Q: What does r2SCAN+U+rVV10 give for Mn2TlCs3Cl8 (P-3m1)?
A: The sizes of spin moments (with spin-orbit coupling, Mn) is 4.27 μB.

Q: What does r2SCAN give for Au2Cu6Rh (P6/mmm)?
A: The sizes of spin moments (with spin-orbit coupling, Rh) is 0.46 μB.

Task: estimate the r2SCAN result for Pa9LiO20 (P-1).
Answer: sizes of spin moments (with spin-orbit coupling, Pa) 0.37 μB and net spin moment (with spin-orbit coupling) 4.55 μB per formula unit

Task: estimate the r2SCAN+U result for Ra2ScUO6 (Fm-3m).
Answer: sizes of spin moments (with spin-orbit coupling, U) 0.84 μB

Task: estimate the r2SCAN result for IrCoMnW (Pmmm).
Answer: sizes of spin moments (with spin-orbit coupling, W) 0.44 μB, sizes of spin moments (with spin-orbit coupling, Mn) 2.73 μB, sizes of spin moments (with spin-orbit coupling, Co) 1.28 μB and net spin moment (with spin-orbit coupling) 0.92 μB per formula unit

Task: estimate the r2SCAN+U result for AgCu2SnF8 (C2/m).
Answer: sizes of spin moments (with spin-orbit coupling, Cu) 0.42 μB and net spin moment (with spin-orbit coupling) 0.99 μB per formula unit

Q: What does r2SCAN+U give for ScMnBi2O6 (C2/c)?
A: The sizes of spin moments (with spin-orbit coupling, Mn) is 3.34 μB.

Task: estimate the r2SCAN+U result for NiCuAc2O6 (Fm-3m).
Answer: sizes of spin moments (with spin-orbit coupling, Cu) 0.70 μB, sizes of spin moments (with spin-orbit coupling, Ni) 0.82 μB and net spin moment (with spin-orbit coupling) 0.62 μB per formula unit

Q: What does r2SCAN+rVV10 give for CaSbCl6 (C2/m)?
A: The sizes of spin moments (with spin-orbit coupling, Sb) is 0.18 μB.

Q: What does r2SCAN give for Pt5PdFe6 (Immm)?
A: The sizes of spin moments (with spin-orbit coupling, Fe) is 3.27 μB, the sizes of spin moments (with spin-orbit coupling, Pd) is 0.35 μB, the sizes of spin moments (with spin-orbit coupling, Pt) is 0.41 μB and the net spin moment (with spin-orbit coupling) is 21.23 μB per formula unit.

Q: What does r2SCAN+U give for Ti2Ni3Te3O16 (Cm)?
A: The sizes of spin moments (with spin-orbit coupling, Ni) is 1.68 μB.

Q: What does r2SCAN give for ReAc2O6 (P2_1/c)?
A: The sizes of spin moments (with spin-orbit coupling, Re) is 0.38 μB.

Q: What does r2SCAN give for UNi5Ge3 (Pnma)?
A: The sizes of spin moments (with spin-orbit coupling, U) is 1.96 μB.

Q: What does r2SCAN+U give for Mn3HgO7 (R-3)?
A: The sizes of spin moments (with spin-orbit coupling, Mn) is 2.60 μB and the net spin moment (with spin-orbit coupling) is 9.00 μB per formula unit.

Task: estimate the r2SCAN result for Pu3CrCs2O12 (R-3m).
Answer: sizes of spin moments (with spin-orbit coupling, Cr) 2.16 μB and net spin moment (with spin-orbit coupling) 7.73 μB per formula unit

Q: What does r2SCAN+rVV10 give for U2LiNa3Se6 (C2/m)?
A: The sizes of spin moments (with spin-orbit coupling, U) is 1.88 μB and the net spin moment (with spin-orbit coupling) is 3.78 μB per formula unit.

Q: What does r2SCAN+U give for NpPtNi2O8 (Cmmm)?
A: The sizes of spin moments (with spin-orbit coupling, Ni) is 1.56 μB, the sizes of spin moments (with spin-orbit coupling, Np) is 1.03 μB and the net spin moment (with spin-orbit coupling) is 4.98 μB per formula unit.

Q: What does r2SCAN give for Y6OsO12 (R-3)?
A: The sizes of spin moments (with spin-orbit coupling, Os) is 0.86 μB.

Q: What does r2SCAN+rVV10 give for UBaRbS4 (I4mm)?
A: The sizes of spin moments (with spin-orbit coupling, U) is 1.06 μB.

Q: What does r2SCAN give for MnPd5Pt2 (Pbam)?
A: The sizes of spin moments (with spin-orbit coupling, Mn) is 4.13 μB.

Q: What does r2SCAN give for CuPt2Fe (R-3m)?
A: The sizes of spin moments (with spin-orbit coupling, Fe) is 3.19 μB, the sizes of spin moments (with spin-orbit coupling, Pt) is 0.21 μB and the net spin moment (with spin-orbit coupling) is 3.52 μB per formula unit.

Task: estimate the r2SCAN+U result for Ni5HfO4(BO3)2 (Pnma).
Answer: sizes of spin moments (with spin-orbit coupling, Ni) 1.68 μB

Q: What does r2SCAN+rVV10 give for NpBaRb2S4 (P2/m)?
A: The sizes of spin moments (with spin-orbit coupling, Np) is 2.80 μB and the net spin moment (with spin-orbit coupling) is 2.87 μB per formula unit.

Task: estimate the r2SCAN result for Pt2Co (Cmcm).
Answer: sizes of spin moments (with spin-orbit coupling, Co) 2.25 μB, sizes of spin moments (with spin-orbit coupling, Pt) 0.35 μB and net spin moment (with spin-orbit coupling) 2.80 μB per formula unit